Formula	Symmetry	System	Theory	Calculated band gap [eV]	experiment
CuAgGe2N2O2	Pm	-	RS-DDH	2.55	-
Zr6RuSi2	P-62m	cell parameters taken from Zr6RuGa2	HSE06 hybrid DFT	0.00	-
BaRh2Ge2	I4/mmm	-	HSE06 hybrid DFT	0.00	-
Rb2NaGaO3	C2/m	-	HSE06 hybrid DFT	4.26	-
Ba3Pd2ThO9	P-3m1	-	HSE06 hybrid DFT	1.82	-
Be20PoS19	I-4	-	G0W0 with spin-orbit coupling	3.83	-
RbAg2CrCl8	P-1	-	HSE06 hybrid DFT	1.40	-
SrV(PO4)2	P-1	-	r²SCAN+U	1.59	-
C13H14O3	P-1	-	HSE06 hybrid DFT	4.13	-
Ca3Mn3N5	P-1	-	r2SCAN meta-GGA	0.25	-
PbS	Amm2	+1.5% biaxial strain parallel to (001), zero out-of-plane strain	sX-LDA	0.49	unstrained PbS (phase not stated): band gap = 0.41 eV (direct, bulk)
MgSiO3	Ibam	-	DD-r²SCANH	8.84	MgSiO3 (enstatite, Pbca): band gap = 8.8 eV (300 K, normal-incidence specular reflectance)